Computed values

* HgCdO2(100)/RbN3(100) interface: r2SCAN+rVV10 ideal work of separation (W_sep) 0.48 J m-2, shortest interfacial contact distance 2.43 Å, interface dipole 0.50 eV
* BaSr2P2O8 in R3m: HSE calculated minimum direct band gap 7.45 eV, calculated E_gap with SO coupling 7.30 eV
* CoIrRuNb in Pmmm, -1.6% biaxial strain in the (001) plane: r²SCAN lowest zone-center optical phonon frequency (negative if imaginary) 150.0 cm^-1
* Cs2LiLaB2O6 in Pbcm: r²SCAN 2p orbital population per B atom (occupied states) 1.1, centroid of the occupied B 2p PDOS (E_VBM = 0) -3.70 eV, 2p orbital population per O atom (occupied states) 5.0, centroid of the occupied O 2p PDOS (E_VBM = 0) -2.13 eV
* MgHgCdSe3 in P3m1, on the lattice of MgHgCdS3: GLLB-SC calculated smallest direct gap 1.304 eV
* Li8NaNSe3 in Pm-3m: r²SCAN conduction-band effective mass 0.37 mₑ
* CdCuCe in P-62m: r²SCAN EFG Vzz (Cd) 1.11 ×10²¹ V/m², Cd-site field-gradient asymmetry parameter 0.65
* Ca2CdMgO4 in R3m: SevenNet-l3i5 (machine-learned potential) lowest zone-center optical phonon frequency (negative if imaginary) 51.78 cm^-1
* CrMo in Pm-3m, (110) slab, 6.3 Å film: MS-PBEl mean density of states in a window of roughly ±0.2 eV centred on EF 1.138 states/eV per atom
* UNiLiSe3 in P21/m: r²SCAN bare plasma frequency ωpl 1.20 eV, Fermi-surface rms average of vF 1.63 ×10⁵ m/s, resistivity–mean free path product (ρλ) 62.0 ×10⁻¹⁶ Ω m², lowest plasma frequency ωp 0.36 eV, largest principal plasma frequency 1.48 eV, product of resistivity and electron mean free path along the most favourable axis 36.1 ×10⁻¹⁶ Ω m²
* CdAlSbS in R3m, O on Sb's site, in the growth that favours it most: r2SCAN+rVV10 with HSE06 band edges defect formation energy with EF halfway between the VBM and CBM 2.65 eV
* ZrMnTlF7 in Cmcm: r2SCAN+U conduction-band effective mass 1.60 mₑ
* B1 quicklime, +1.6% biaxial strain in the (111) plane: r²SCAN lowest zone-center optical phonon frequency (negative if imaginary) 265.7 cm^-1, average ε∞ 3.515, isotropically averaged refractive index n(λ → ∞) 1.875, optical birefringence (extraordinary minus ordinary) -0.011 [experiment: unstrained CaO (Fm-3m): electronic permittivity = 3.28 (square of refractive index), refractive index = 1.804 (extrapolated to infinite wavelength)]
* Co7Na4O16 in P21: HSE calculated band-gap energy 1.66 eV
* NaAsS2 in P21/c, hole-type charge carriers: r2SCAN + SOC S at carrier concentration 1e+18 cm⁻³ and T = 600 K 730 μV K⁻¹, S at carrier concentration 1e+19 cm⁻³ and T = 600 K 532 μV K⁻¹, S at carrier concentration 1e+20 cm⁻³ and T = 600 K 336 μV K⁻¹, S at carrier concentration 1e+21 cm⁻³ and T = 600 K 155 μV K⁻¹
* copper selenophosphate (Cu3PSe4) in I-42m: LDA+U (remark: doubtful) average ε∞ 11.09, isotropically averaged refractive index n(λ → ∞) 3.330